Na2Ag2PuTe4 (C2/m, no. 12) was studied in r²SCAN+rVV10, where its DOS(EF) (with SOC) equals 0.39 per eV per atom.
Y2Rh3PtIn2 (P3m1, no. 156) was studied in r²SCAN, where its DOS(EF) (with SOC) equals 0.53 per eV per atom.
Within r²SCAN, HgCdOSe (Pca2_1, no. 29) is found to have a DOS(EF) (with SOC) of 0.00 per eV per atom.
La2Pd6SnB (R-3m, no. 166) was studied in r²SCAN, where its DOS(EF) (with SOC) equals 0.68 per eV per atom.
Pt2CuSn (P4/mmm) was studied in r²SCAN, where its DOS(EF) (with SOC) equals 0.30 per eV per atom.
Within r²SCAN+rVV10, Am3AsSe2 (Immm, no. 71) is found to have a DOS(EF) (with SOC) of 1.52 per eV per atom.
BaCa2Zn2Sn2 (R-3m) was studied in r²SCAN, where its DOS(EF) (with SOC) equals 0.10 per eV per atom.
Within r²SCAN+rVV10, K3SnAs3 (Cm, no. 8) is found to have a DOS(EF) (with SOC) of 0.12 per eV per atom.
Within r²SCAN, MnAuZn3 (Cmcm) is found to have a DOS(EF) (with SOC) of 0.34 per eV per atom.
NbNiPt2 (Pmmn) was studied in r²SCAN, where its DOS(EF) (with SOC) equals 0.50 per eV per atom and its atomization energy per atom with SOC equals 5.94 eV atom⁻¹.
Within r²SCAN, NiIrPt2 (R3m, no. 160) is found to have a DOS(EF) (with SOC) of 1.01 per eV per atom and an atomization energy per atom with SOC of 5.32 eV atom⁻¹.
Hf5TaC4 (C2/m, no. 12) was studied in r²SCAN, where its DOS(EF) (with SOC) equals 0.48 per eV per atom and its atomization energy per atom with SOC equals 7.63 eV atom⁻¹.